First-principles data

r2SCAN run on GdLaSi3Zn6 in P-6 finished: volume of the unit cell = 197.6 Å³, number of atoms in the cell = 11
PET-OMAD-S (machine-learned potential) run on C7Ta4Ti2W in Cm finished: volume of the unit cell (Z = 2) = 295.5 Å³
r2SCAN run on NbVW in P4/nmm finished: volume of the unit cell = 94.08 Å³, number of atoms in the cell = 6, volume per atom = 15.68 Å³
r2SCAN run on N2Nb3 in Immm finished: volume of the unit cell = 123.7 Å³, number of formula units Z = 2